vdW-DF gives C2 N2 Ta1 Ti3 (No. 139) a unit cell volume of 168.3 Å³ and a number of formula units Z of 2.
DFT (PBE) predicts that C2 Hf1 Re1 (No. 194) has a unit-cell volume (8 atoms) of 89.28 Å³.